DFT results

* La3In4Ga2 (space group C2/m): DFT-r2SCAN N(E_F) 0.52 per eV per atom
* SrIn2NpBr8 (space group P2/m): r2SCAN+U magnetic moment 0.00 μ_B/atom
* SrAuF5 (space group P-1): DFT-PBEsol isotropic shear modulus μ (Hill approximation) 12.12 GPa, aggregate Young's modulus Y (VRH) 30.45 GPa, ν (Hill average) 0.256, longitudinal sound velocity v_l (polycrystalline) 2.673 km s⁻¹, polycrystalline shear wave velocity 1.531 km s⁻¹
* Ba3SnTeS4 (space group Cmcm), K on Ba's site, site 8f at 0 0.35 0.02: r2SCAN+rVV10 with HSE06 band edges (remark: further charges may be stable) E(0/1-) - E_VBM 0.68 eV, E_CBM - E(0/1-) 2.08 eV
* Hf4WC2N3 (space group I4mm): DFT-HSE06 theoretical band gap 0.00 eV
* Er2Ti3Si4 (space group P41212): DFT-r2SCAN interband contribution to ε_2 at 3 eV 13, interband contribution to ε_2 at 5 eV 11
* Zn3Ga2Al2 (space group P-1): DFT-r2SCAN Al 3p PDOS per atom integrated over occupied states 2.5, Al 3p-band center vs. E_F (occupied states) -4.15 eV
* tilasite (CaMgAsO4F), tin at the arsenic position (Sn_As), 1 out of 4: TASK M_tot per cell 0.995 μ_B, maximum local spin moment 0.450 μ_B
* C22H26F4I2N4O2 (space group P-1): r2SCAN+rVV10 ΔE_hull 264 meV/atom, E_coh 4.64 eV per atom, ρ 2.01 g/cc, E_form (SOC) -0.280 eV per atom
* Zr2V3W (space group R-3m): DFT-r2SCAN optical reflectivity R at 450 nm 61 %, optical reflectivity R at 550 nm 63 %, optical reflectivity R at 633 nm 61 %, optical reflectivity R at 650 nm 61 %
* RuPS (space group P2_1/c), vacancy on the phosphorus sublattice (V_P), at the allowed chemical potentials that minimize its formation energy: r2SCAN with HSE06 band edges (remark: further charges may be stable) formation energy (charge -1, Fermi level at VBM) 3.18 eV, formation energy (charge -2, Fermi level at VBM) 4.57 eV, formation energy (charge -3, Fermi level at VBM) 6.26 eV
* PdPt7Bi2P2 (space group I4/mmm): DFT-r2SCAN d_NN(Pt–P) 2.28 Å, d_NN(Pd–Pt) 2.78 Å, d_NN(Pt–Bi) 2.82 Å
* Tl2Se3O7 (space group P-1): DFT-r2SCAN mean atoms-in-molecules (AIM) charge on Tl 0.81 e, mean atoms-in-molecules (AIM) charge on Se 2.03 e, mean atoms-in-molecules (AIM) charge on O -1.10 e
* TlMnCrO6 (space group C2): r2SCAN+U volume per atom 11.0 Å³/atom
* rhombohedral Y6WO12 (11-20) on top of hexagonal MoS2 (0001): r2SCAN+rVV10 work of separation 0.455 J m⁻², shortest film–substrate distance 2.92 Å, interfacial dipole -0.564 eV
* Co2RuZnC (space group P4/mmm): DFT-r2SCAN d_NN(Co–C) 1.88 Å, d_NN(Ru–C) 1.98 Å, d_NN(Ru–Zn) 2.66 Å